First-principles data

Co₃Ni (R3̄m); r²SCAN; site moments (Ni): 0.77 μB
SrPtBr6 (C2/c); r2SCAN+rVV10; electron density of states mass: 2.2 m_e; effective density of conduction states at 300 K: 8.4e+19 per cm³; distance to the next conduction band: 0.13 eV; hole mass: 3.6 m_e; hole density of states mass: 7.3 m_e; effective density of valence states at 300 K: 5e+20 per cm³
hauerite (MnS₂); OFR2 (remark: in its own antiferromagnetic order); magnetic moment: 0.00 μB/atom
Sb₆O₇(SO₄)₂ (Ccc2), (010) facet, outermost layer O, subsurface Sb, from the bulk band edges; HSE; surface ionization energy: 7.28 eV
YZnGe (P6₃/mmc); r²SCAN; plasma energy (a): 2.9 eV; plasma energy (c): 2.1 eV
Na₂Cu₂ZrS₄ (C2/m), (001) facet, 6.5 Å film; HSE; surface electron affinity: 2.21 eV
NbPd2Zn (P4/mmm); r²SCAN; plasma frequency: 5.56 eV; rms Fermi velocity: 6.15 ×10⁵ m/s; resistivity times mean free path: 10.7 ×10⁻¹⁶ Ω m²; lowest plasma frequency: 5.46 eV; highest plasma frequency: 5.60 eV; resistivity times mean free path along best axis: 10.1 ×10⁻¹⁶ Ω m²
Sc₂Pd₉Au (P4/mmm); r²SCAN; reflectance (450 nm): 61 %; reflectance (550 nm): 58 %; reflectance (633 nm): 48 %; reflectance (650 nm): 47 %